Simulation summary

Task: estimate the DD-r2SCANH result for antifluorite sodium oxide.
Answer: calculated bandgap energy 5.3 eV

Task: estimate the r2SCAN+rVV10 result for Rh2I5Br (space group Cm) (remark: doubtful).
Answer: direction-averaged hole mass mh (harmonic mean) 1.563 m_0

Q: What does r2SCAN+U give for SrFeF6 (space group R-3m)?
A: The magnetization M is 0.5 μ_B/atom.

Task: estimate the r2SCAN+rVV10 result for Pbam PbZrO3(100) on P-62m SrP(10-10).
Answer: work of separation W_sep 1.29 J/m², minimum atom–atom distance between film and substrate 2.47 Å and interfacial dipole -0.199 eV

Task: estimate the r2SCAN result for CrRh2Al8 (space group Immm).
Answer: K0 129 GPa

Task: estimate the r2SCAN+rVV10 result for Na3La2CeTe6 (space group C2/m).
Answer: electron effective mass along a direction 12° from [100] 12 m_0, b-axis electron effective mass 16 m_0 and electron effective mass at 12° from the normal to the ab plane 17 m_0

Q: What does r2SCAN give for Sr3Nb2CS4 (space group Cmmm)?
A: The magnetization M is 0.0 μ_B/atom.

Q: What does r2SCAN+U give for Sr3VO5 (space group I4/mcm)?
A: The V/N is 14 Å3/atom.

Task: estimate the r2SCAN result for Pt2InGaSi2 (space group P-4m2) (1 + 1 superlattice).
Answer: electronic density of states near the Fermi level (within about 0.4 eV) 0.311 states/eV per atom

Task: estimate the r2SCAN result for BaSiTeO6 (space group P-31c) (at 600 K).
Answer: v_median of heat carriers along the axis of largest κ 2.2 km/s and median relaxation time τ of the heat carriers in the direction of maximum thermal conductivity 4.6 ps

Task: estimate the r2SCAN result for Ba3Sb2O8 (space group R-3m).
Answer: formation energy from the elements -2.3 eV atom⁻¹

Task: estimate the r2SCAN result for Ba4SbPO (space group I4mm) (remark: signs depend on the cell's orientation).
Answer: frequency-doubling coefficient d33 34.0 pm/V and frequency-doubling coefficient d31 -15.4 pm/V

Task: estimate the r2SCAN result for L12 ErPt3.
Answer: reflectance at a wavelength of 450 nm 65 %, reflectance at a wavelength of 550 nm 56 %, reflectance at a wavelength of 633 nm 45 % and reflectance at a wavelength of 650 nm 45 %

Task: estimate the r2SCAN result for the Se 3d core level of wurtzite CdSe (space group P63mc) (reference: 2H-NbSe2, in space group 194).
Answer: binding energy relative to the valence band maximum 53.11 eV, binding energy shift ΔEB 0.01 eV, initial-state component of the XPS chemical shift -0.66 eV and final-state screening contribution to the chemical shift 0.67 eV

Q: What does SCAN give for BaAl2TiO6 (space group R32)?
A: The calculated smallest direct gap is 2.071 eV.

Task: estimate the r2SCAN result for Cu2NiSe2 (space group Ibam).
Answer: copper 3d density of states at the Fermi energy per eV per copper atom 0.38, nickel 3d density of states at the Fermi energy per eV per nickel atom 1.04 and selenium 4p density of states at the Fermi energy per eV per selenium atom 0.73

Task: estimate the r2SCAN result for In11Sn (space group P6/mmm).
Answer: occupation n_5p per Sn atom 2.2 and occupied Sn 5p band center relative to the Fermi level -2.86 eV

Q: What does PBE0 give for silicon substituting for hafnium next to scandium substituting for hafnium in monoclinic hafnium oxide (space group P21/c) (remark: some electrons of Sc_Hf–Si_Hf(-3) may be the host's own; some electrons of Si_Hf(-2) may be the host's own)?
A: The pairing energy for Sc_Hf (q = -1) + Si_Hf (q = -2) → (Sc_Hf–Si_Hf) (q = -3) (> 0 is attractive) is -0.16 eV.

Q: What does r2SCAN give for CsUO3Cl (space group P21/m)?
A: The valence-band separation Ev1 − Ev2 is 0.32 eV.

Q: What does r2SCAN give for Sc4Mg3Ni (space group P4/mmm)?
A: The DOS(EF) is 0.78 per eV per atom.

Q: What does r2SCAN give for La4Co4Tl (space group Cmc21) (remark: the magnetic order is undecided)?
A: The max. atomic moment is 1.66 Bohr magnetons, the magnetization is 0.00 T, the Fermi-level spin polarization magnitude is 0.00 % and the E(lowest non-FM order) − E(FM) is -2 meV per magnetic atom.

Task: estimate the r2SCAN result for Fe2NiRh (space group Cmmm).
Answer: interband ε2 at 0.5 eV 25, interband ε2 at 0.75 eV 21, interband ε2 at 1 eV 31, interband ε2 at 1.25 eV 28, interband ε2 at 1.5 eV 28 and interband ε2 at 2 eV 27

Q: What does HSE06 give for HgCd2O3 (space group C2/m)?
A: The calculated bandgap energy is 1.4 eV.

Task: estimate the r2SCAN result for Ba3SrNb2O9 (space group P63/mmc).
Answer: Nb quadrupolar coupling magnitude 43.5 MHz and max. NQR freq. (Nb) 7.26 MHz

Task: estimate the r2SCAN result for TlTa(PO4)2 (space group C2/m).
Answer: electron DOS effective mass 2.2 m_0, Nc at 300 K 8.5e+19 cm⁻³, E_CB2 − E_CB1 0.14 eV, mh* 4.7 m_0, mh* (DOS) 8.4 m_0 and effective DOS Nv (T = 300 K) 6.1e+20 cm⁻³

Q: What does r2SCAN+rVV10 give for the (110) surface of Tl2PtSe2 (space group Pbam)?
A: The E_surf is 0.5 J/m².

Task: estimate the r2SCAN+rVV10 result for the (100) surface of arsenic pentasulfide (space group Fdd2) (outermost layer AsS, subsurface S, from the bulk band edges).
Answer: surface electron affinity 4.4 eV

Q: What does r2SCAN give for Mn2Ni4Zn3 (space group P-3m1)?
A: The DOS(EF) is 0.37 per eV per atom.

Task: estimate the the study of doping limits (r2SCAN, against HSE06's band edges) result for Ba2CaMoO6 (space group Fm-3m).
Answer: E_CBM − E_pin for n-type doping -0.85 eV

Q: What does r2SCAN+U give for PbFeMo2O8 (space group C2/m)?
A: The magnetization M is 0.3 μ_B/atom.

Task: estimate the r2SCAN with HSE06 band edges result for a hydrogen interstitial defect in Mg2SnSiP4 (space group I-4) (in the growth that favours it most).
Answer: formation energy for EF in the middle of the band gap 1.41 eV

Q: What does HSE06 give for K2CaMgAs2 (space group P-4m2)?
A: The electron band mass is 0.18 m_0.